First-principles data

crystal; space group; theory; cell volume per atom [Å³ per atom]
Sc7O3N4; R3m; DFT-r2SCAN; 12.7
RaSrBiFeO6; F-43m; r²SCAN+U; 14.0